Computed values

crystal; space group; functional; Debye mean of the sound speeds [km/s]; highest sound speed in any direction [km/s]; lowest sound speed in any direction [km/s]; acoustic impedance of a polycrystal [MRayl]; least lattice thermal conductivity at 300 K by Cahill's model [W/(m K)]
PoSe2; P-3m1, No. 164; r²SCAN+D3; 1.66; 3.50; 1.18; 19.1; 0.34
takedaite (Ca3(BO3)2); -; r2SCAN meta-GGA; 3.81; 8.56; 2.67; 21.5; 1.23
K4ZnMnV4O14; P-4, No. 81; r²SCAN+U; 2.76; 5.36; 2.31; 13.7; 0.76
Na2Se2O7; P-1, No. 2; r2SCAN meta-GGA; 2.35; 4.64; 1.58; 13.2; 0.73